Simulation summary

tetragonal GaSb4F13 (space group I-4) was studied in r²SCAN, where its zz component of the Ga electric-field-gradient tensor in its principal axis system equals -1.86 ×10²¹ V/m², its EFG asymmetry parameter η at the Ga site equals 0.00, its absolute value of the nuclear quadrupole coupling constant of gallium equals 7.68 MHz, its Ga NQR frequency ν_NQR (highest line) equals 3.84 MHz, its zz component of the Sb electric-field-gradient tensor in its principal axis system equals -36.6 ×10²¹ V/m² and its EFG asymmetry parameter η at the Sb site equals 0.11. Within r²SCAN, Mg2Pd3Ag (space group Cmmm) is found to have a zz component of the Mg electric-field-gradient tensor in its principal axis system of -0.54 ×10²¹ V/m², an EFG asymmetry parameter η at the Mg site of 0.71, an absolute value of the nuclear quadrupole coupling constant of magnesium of 2.60 MHz, a Mg NQR frequency ν_NQR (highest line) of 0.721 MHz, a zz component of the Ag electric-field-gradient tensor in its principal axis system of 3.26 ×10²¹ V/m² and an EFG asymmetry parameter η at the Ag site of 0.72. tetragonal LaPd9Bi2 (space group P4/mmm) was studied in r²SCAN, where its zz component of the La electric-field-gradient tensor in its principal axis system equals 1.92 ×10²¹ V/m², its EFG asymmetry parameter η at the La site equals 0.00, its absolute value of the nuclear quadrupole coupling constant of lanthanum equals 9.58 MHz, its La NQR frequency ν_NQR (highest line) equals 2.05 MHz, its zz component of the Bi electric-field-gradient tensor in its principal axis system equals 4.00 ×10²¹ V/m² and its EFG asymmetry parameter η at the Bi site equals 0.00. Within r²SCAN+U, trigonal TlCdPuBr6 (space group P-31c) is found to have a zz component of the Tl electric-field-gradient tensor in its principal axis system of -1.54 ×10²¹ V/m², an EFG asymmetry parameter η at the Tl site of 0.48, a zz component of the Cd electric-field-gradient tensor in its principal axis system of -0.32 ×10²¹ V/m², an EFG asymmetry parameter η at the Cd site of 0.99, a zz component of the Br electric-field-gradient tensor in its principal axis system of -13.7 ×10²¹ V/m² and an EFG asymmetry parameter η at the Br site of 0.51. Within r²SCAN+U, tetragonal MgFeCrO4 (space group P4_122) is found to have a zz component of the Mg electric-field-gradient tensor in its principal axis system of 0.042 ×10²¹ V/m², an EFG asymmetry parameter η at the Mg site of 0.72, an absolute value of the nuclear quadrupole coupling constant of magnesium of 0.203 MHz, a Mg NQR frequency ν_NQR (highest line) of 0.056 MHz, a zz component of the Fe electric-field-gradient tensor in its principal axis system of -1.43 ×10²¹ V/m² and an EFG asymmetry parameter η at the Fe site of 0.26. rhombohedral CoPd2Sn4 (space group R-3m) was studied in r²SCAN, where its zz component of the Co electric-field-gradient tensor in its principal axis system equals -2.88 ×10²¹ V/m², its EFG asymmetry parameter η at the Co site equals 0.13, its absolute value of the nuclear quadrupole coupling constant of cobalt equals 29.2 MHz, its Co NQR frequency ν_NQR (highest line) equals 6.26 MHz, its zz component of the Pd electric-field-gradient tensor in its principal axis system equals -4.80 ×10²¹ V/m² and its EFG asymmetry parameter η at the Pd site equals 0.03. Within r²SCAN, LaB5O9 (space group P21/c) is found to have a zz component of the La electric-field-gradient tensor in its principal axis system of -8.99 ×10²¹ V/m², an EFG asymmetry parameter η at the La site of 0.88, an absolute value of the nuclear quadrupole coupling constant of lanthanum of 44.8 MHz and a La NQR frequency ν_NQR (highest line) of 8.79 MHz. tetragonal Ba2Ag3GaAl4 (space group P-4m2) was studied in r²SCAN, where its zz component of the Ba electric-field-gradient tensor in its principal axis system equals 3.11 ×10²¹ V/m², its EFG asymmetry parameter η at the Ba site equals 0.65, its absolute value of the nuclear quadrupole coupling constant of barium equals 17.7 MHz, its Ba NQR frequency ν_NQR (highest line) equals 9.47 MHz, its zz component of the Ga electric-field-gradient tensor in its principal axis system equals -4.63 ×10²¹ V/m² and its EFG asymmetry parameter η at the Ga site equals 0.00. Within r²SCAN, orthorhombic LaIr2Si4 (space group Pnma) is found to have a zz component of the La electric-field-gradient tensor in its principal axis system of 5.40 ×10²¹ V/m², an absolute value of the nuclear quadrupole coupling constant of lanthanum of 26.9 MHz and a La NQR frequency ν_NQR (highest line) of 5.76 MHz. Within r²SCAN, Sc2Fe2C3 (space group C2/m) is found to have a zz component of the Sc electric-field-gradient tensor in its principal axis system of -3.63 ×10²¹ V/m², an EFG asymmetry parameter η at the Sc site of 0.99, an absolute value of the nuclear quadrupole coupling constant of scandium of 19.3 MHz, a Sc NQR frequency ν_NQR (highest line) of 3.69 MHz, a zz component of the Fe electric-field-gradient tensor in its principal axis system of 3.76 ×10²¹ V/m² and an EFG asymmetry parameter η at the Fe site of 0.77. monoclinic Rh6PdPt (space group C2/m) was studied in r²SCAN, where its zz component of the Pd electric-field-gradient tensor in its principal axis system equals 0.24 ×10²¹ V/m², its EFG asymmetry parameter η at the Pd site equals 0.69, its absolute value of the nuclear quadrupole coupling constant of palladium equals 3.79 MHz and its Pd NQR frequency ν_NQR (highest line) equals 1.06 MHz. Within r²SCAN+rVV10, monoclinic C6H8Cl2N2Pd (space group P2/c) is found to have a zz component of the N electric-field-gradient tensor in its principal axis system of -3.86 ×10²¹ V/m², an EFG asymmetry parameter η at the N site of 0.77, an absolute value of the nuclear quadrupole coupling constant of nitrogen of 1.91 MHz, a N NQR frequency ν_NQR (highest line) of 1.80 MHz, a zz component of the Cl electric-field-gradient tensor in its principal axis system of 15.9 ×10²¹ V/m² and an EFG asymmetry parameter η at the Cl site of 0.25. Within r²SCAN, SrLaY2Fe (space group P4/mmm) is found to have a zz component of the Sr electric-field-gradient tensor in its principal axis system of -0.26 ×10²¹ V/m², an EFG asymmetry parameter η at the Sr site of 0.00, an absolute value of the nuclear quadrupole coupling constant of strontium of 1.93 MHz, a Sr NQR frequency ν_NQR (highest line) of 0.321 MHz, a zz component of the La electric-field-gradient tensor in its principal axis system of 0.94 ×10²¹ V/m² and an EFG asymmetry parameter η at the La site of 0.00. Within r²SCAN, tetragonal La2PdPt4Zn3 (space group P-4m2) is found to have a zz component of the La electric-field-gradient tensor in its principal axis system of 2.78 ×10²¹ V/m², an EFG asymmetry parameter η at the La site of 0.27, an absolute value of the nuclear quadrupole coupling constant of lanthanum of 13.9 MHz, a La NQR frequency ν_NQR (highest line) of 2.95 MHz and an EFG asymmetry parameter η at the Pd site of 0.00. Within r²SCAN, monoclinic ordered AgTe0.5S1.5 (space group C2/c) is found to have a zz component of the Ag electric-field-gradient tensor in its principal axis system of -1.94 ×10²¹ V/m², an EFG asymmetry parameter η at the Ag site of 0.13, a zz component of the Te electric-field-gradient tensor in its principal axis system of -18.0 ×10²¹ V/m² and an EFG asymmetry parameter η at the Te site of 0.02. orthorhombic CoTi6N4 (space group Cmcm) was studied in r²SCAN, where its zz component of the Co electric-field-gradient tensor in its principal axis system equals 6.51 ×10²¹ V/m², its EFG asymmetry parameter η at the Co site equals 0.68, its absolute value of the nuclear quadrupole coupling constant of cobalt equals 66.1 MHz and its Co NQR frequency ν_NQR (highest line) equals 13.5 MHz. monoclinic WO(Se2O5)(SeO3) (space group Cc) was studied in r²SCAN+rVV10, where its zz component of the W electric-field-gradient tensor in its principal axis system equals -15.5 ×10²¹ V/m² and its EFG asymmetry parameter η at the W site equals 0.46. Within r²SCAN, tetragonal InSb2O4Cl (space group P4/mmm) is found to have a zz component of the Cl electric-field-gradient tensor in its principal axis system of 2.85 ×10²¹ V/m², an EFG asymmetry parameter η at the Cl site of 0.00, an absolute value of the nuclear quadrupole coupling constant of chlorine of 5.64 MHz and a Cl NQR frequency ν_NQR (highest line) of 2.82 MHz. monoclinic Li3Fe2Cl8 (space group C2/m) was studied in r²SCAN+U, where its zz component of the Fe electric-field-gradient tensor in its principal axis system equals 11.0 ×10²¹ V/m² and its EFG asymmetry parameter η at the Fe site equals 0.18. Within r²SCAN, rhombohedral Mg2AgAl3 (space group R-3m) is found to have a zz component of the Mg electric-field-gradient tensor in its principal axis system of -0.35 ×10²¹ V/m², an EFG asymmetry parameter η at the Mg site of 0.00, an absolute value of the nuclear quadrupole coupling constant of magnesium of 1.68 MHz, a Mg NQR frequency ν_NQR (highest line) of 0.505 MHz, a zz component of the Ag electric-field-gradient tensor in its principal axis system of -1.13 ×10²¹ V/m² and an EFG asymmetry parameter η at the Ag site of 0.00. Within r²SCAN, rhombohedral MnSc3Hf3N8 (space group R-3m) is found to have a zz component of the Mn electric-field-gradient tensor in its principal axis system of -0.65 ×10²¹ V/m², an EFG asymmetry parameter η at the Mn site of 0.04, an absolute value of the nuclear quadrupole coupling constant of manganese of 5.22 MHz, a Mn NQR frequency ν_NQR (highest line) of 1.57 MHz, a zz component of the Sc electric-field-gradient tensor in its principal axis system of -1.17 ×10²¹ V/m² and an EFG asymmetry parameter η at the Sc site of 0.60. orthorhombic Zr2Rh2Zn (space group Immm) was studied in r²SCAN, where its zz component of the Zr electric-field-gradient tensor in its principal axis system equals -1.44 ×10²¹ V/m², its EFG asymmetry parameter η at the Zr site equals 0.95, its absolute value of the nuclear quadrupole coupling constant of zirconium equals 6.11 MHz, its Zr NQR frequency ν_NQR (highest line) equals 1.63 MHz, its zz component of the Rh electric-field-gradient tensor in its principal axis system equals 13.6 ×10²¹ V/m² and its EFG asymmetry parameter η at the Rh site equals 0.46. Within r²SCAN, monoclinic Ca2AlSn (space group P2_1/m) is found to have a zz component of the Al electric-field-gradient tensor in its principal axis system of 0.77 ×10²¹ V/m², an EFG asymmetry parameter η at the Al site of 0.78, an absolute value of the nuclear quadrupole coupling constant of aluminum of 2.72 MHz, an Al NQR frequency ν_NQR (highest line) of 0.747 MHz, a zz component of the Sn electric-field-gradient tensor in its principal axis system of -2.15 ×10²¹ V/m² and an EFG asymmetry parameter η at the Sn site of 0.14. Within r²SCAN+rVV10, orthorhombic Cs2MgI3Br (space group Immm) is found to have a zz component of the Cs electric-field-gradient tensor in its principal axis system of -0.063 ×10²¹ V/m², an EFG asymmetry parameter η at the Cs site of 0.12, an absolute value of the nuclear quadrupole coupling constant of cesium of 0.0052 MHz, a Cs NQR frequency ν_NQR (highest line) of 0.0011 MHz, a zz component of the Mg electric-field-gradient tensor in its principal axis system of 0.30 ×10²¹ V/m² and an EFG asymmetry parameter η at the Mg site of 0.98.